Computed values

Crystal, Symmetry, Method, Result
orthorhombic CaAl, Cmcm, DFT (r2SCAN), volume of the conventional unit cell 219.8 Å³; number of atoms in the cell 8
RbRhS2, P-3m1, DFT-PBEsol, volume of the unit cell 83.02 Å³; number of atoms in the cell 4; volume per atom 20.75 Å³
K3Mg2F7, I4/mmm, r²SCAN+rVV10, conventional cell volume (Z = 2) 327.1 Å³
monoclinic Pd3CoPtNi5, Pm, DFT-PBEsol, conventional cell volume (10 atoms) 122.4 Å³; volume per atom 12.24 Å³
rhombohedral In3GaO6, R3, PET-OMAD-S (machine-learned potential), unit-cell volume (hexagonal axes) 358.0 Å³; number of formula units Z 3
tetragonal Cu2CaGeSe4, I-42m, DFT (r2SCAN), unit cell volume (Z = 2) 383.5 Å³
tetragonal Ru2PtNiAl4, P4mm, MACE-MPA-0 (machine-learned potential), volume of the conventional unit cell 107.5 Å³; number of formula units Z 1
orthorhombic Hf5Rh6In, Immm, DFT (r2SCAN), unit cell volume (Z = 2) 411.1 Å³
tetragonal cobalt distannide, I4/mcm, DFT (r2SCAN), unit-cell volume (12 atoms) 216.6 Å³
NaThAu2Ge2, P-3m1, DFT (r2SCAN), volume of the conventional unit cell (6 atoms) 130.9 Å³
orthorhombic calcium chromate(VI), Imma, DFT-PBEsol, cell volume V (Z = 4) 331.9 Å³
orthorhombic Sb2TiAlO6, Pmm2, PET-OMat-S (machine-learned potential), conventional cell volume (Z = 1) 127.0 Å³